ZnP2S3 [P3] / r2SCAN+rVV10 / net magnetic moment: 0.00 μB/formula unit
Fe4MoTa [P-3m1] / r2SCAN / total spin moment per formula unit: 9.54 μB
BeNi3Si2 [P-3m1] / PBEsol / total spin moment: 0.00 μB per formula unit
OsGdC2 [Amm2] / r2SCAN+rVV10 (remark: the magnetic order is undecided) / net magnetic moment: 0.00 μB/formula unit
Pd4RbSe2 [Cmmm] / r2SCAN / net moment: 0.00 μB per formula unit
(H3O)AlF4 [P21] / r2SCAN+rVV10 / magnetic moment: 0.00 μB/formula unit
Ga2GeS [I-42d] / r2SCAN+rVV10 / net magnetic moment: 0.00 μB/formula unit
Au2LiCsTe2 [Cccm] / r2SCAN+rVV10 / total spin moment: 0.00 μB per formula unit
Cd3O5Te [P-1] / r2SCAN+rVV10 / net moment: 0.00 μB per formula unit
SrMn2SbBi [P3m1] / r2SCAN / magnetic moment per formula unit: 0.01 μB
CdCoO3 [C2/c] / PBE (remark: another spin order may be lower) / magnetic moment: 1.00 μB per formula unit
Fe2HoCaO6 [Pmn2_1] / r2SCAN (remark: 4f moments left out) / total magnetic moment: 0.00 μB/formula unit